DFT results

We ran RPBE on Ca2Mg5Si8O24H2 in C2/m, #12 and found that its E_form is -2.6 eV/atom. When it is measured, the formation enthalpy is -12306 kJ/mol (tremolite, 298 K, mostly phase equilibria).
When Mo2TeSe3 in Pm, #6 is calculated with r²SCAN+rVV10, the E_form is -0.6 eV/atom.
We ran r²SCAN+rVV10 on TlLiRb2Te2 in Ibam, #72 and found that its E_form is -1.0 eV/atom.
When Cs3La(AsO4)2 in P-3m1 is calculated with r²SCAN, the E_form is -2.2 eV/atom.
We ran LDA on Sn3TaS4Se4 in P3m1, #156 (remark: doubtful: it includes the strain energy of another functional's geometry) and found that its E_form is -0.3 eV/atom.
We ran r²SCAN on Ga3Pd12Nb in P4/mmm, #123 and found that its E_form is -0.5 eV/atom.
When OsBr2Cl8 in C2/m is calculated with r²SCAN+rVV10, the E_form is -0.4 eV/atom.
When SrAu in Cmcm is calculated with r²SCAN, the E_form is -0.8 eV/atom.
We ran r²SCAN+U+rVV10 on Fe2ScCl8 in Cm and found that its E_form is -1.5 eV/atom.
When MoO in P-1, #2 (spin-unpolarized) is calculated with r²SCAN, the E_form is -1.5 eV/atom.
When Ga-jadeite (GaNaSi2O6) is calculated with HSE, the E_form is -2.6 eV/atom.
We ran r²SCAN+rVV10 on HfAg3S4 in P-43m, #215 and found that its E_form is -0.5 eV/atom.
When W4Na2O13 in P-1, #2 is calculated with r²SCAN, the E_form is -2.3 eV/atom.
We ran TPSS on Au2TlKI4 in I222, #23 (remark: doubtful: it includes the strain energy of another functional's geometry) and found that its E_form is -0.6 eV/atom.
When Pu3NaCl8 in R-3m, #166 is calculated with r²SCAN+rVV10, the E_form is -2.4 eV/atom.
When SnMn in P6/mmm, #191 is calculated with GGA-PBEsol, the E_form is 0.0 eV/atom.
When WTaTi2C4 in I-4m2, #119 is calculated with r²SCAN, the E_form is -0.7 eV/atom.
We ran BEEF-vdW, with its ensemble's spread on orpiment (As2S3) and found that its E_form is -0.2 eV/atom. When it is measured, the formation enthalpy is -22.156 kcal/mol, or -0.19216 eV/atom (orpiment, 298 K).
When α-WB in I41/amd is calculated with optB88-vdW (remark: doubtful: it includes the strain energy of another functional's geometry), the E_form is -0.3 eV/atom. In the lab, it shows a formation enthalpy of -63 kJ/mol (α, tetragonal Bg α-MoB-type, 298 K).
We ran r²SCAN+U+rVV10 on CuK3Cl5 in I422, #97 and found that its E_form is -1.7 eV/atom.
When CrSbF6 in R-3, #148 is calculated with HSE (remark: doubtful: it relaxed to a cell whose proportions differ from the given one's by over 8%), the E_form is -2.7 eV/atom.
We ran r²SCAN on BiMoO4 in Cmcm and found that its E_form is -1.8 eV/atom.
When Cs3Bi2ScS6 in C2/m is calculated with r²SCAN+rVV10, the E_form is -1.3 eV/atom.
When Au3Ta in P-6m2, #187 is calculated with rMS-RPBEl (remark: doubtful: it includes the strain energy of another functional's geometry), the E_form is 0.0 eV/atom.
When In2GaF5 in I4mm is calculated with r²SCAN+rVV10, the E_form is -2.3 eV/atom.
When CdI2 in P3m1 is calculated with r²SCAN+rVV10, the E_form is -0.7 eV/atom. When CdI2 (α (C6), P-3m1) is measured, the formation enthalpy is -200.7 kJ/mol (298 K).
We ran PET-MAD-S 1.6 (machine-learned potential) on Ag5F4I in I4/m, #87 and found that its E_form is -1.0 eV/atom.
When Ta5WMn4 in P4/mmm is calculated with r²SCAN, the E_form is -0.1 eV/atom.
We ran HSEsol on SnTa2MoSe3S3 in P63 and found that its E_form is -1.0 eV/atom.
When a disordered solid solution of Hg0.867V0.133Se in F-43m, #216 is calculated with r²SCAN+rVV10, the E_form is -0.3 eV/atom.
When Sc4P2SeS in I-4m2, #119 is calculated with r²SCAN, the E_form is -1.9 eV/atom.
We ran SCAN+rVV10 on MoNb2S5Se in Cm, #8 and found that its E_form is -1.1 eV/atom.